Simulation summary

With HSE06, we obtain for Mg5Si3As6Te2 (I-43m) a conventional cell volume of 1633 Å³ and a number of atoms in the cell of 64.
With r2SCAN, we obtain for PtNi3Ge2 (P4mm) a conventional cell volume of 77.66 Å³ and a number of atoms in the cell of 6.